DFT results

1. KNa2SmI6 (R3): HSE06 (remark: 4f levels left out) theoretical smallest direct gap 4.46 eV, theoretical band gap in the presence of spin-orbit coupling 4.05 eV, theoretical smallest same-k valence-to-conduction gap with SOC 4.12 eV
2. tetragonal Fe6NiIr (P4/mmm): r2SCAN heat of formation -0.1 eV atom⁻¹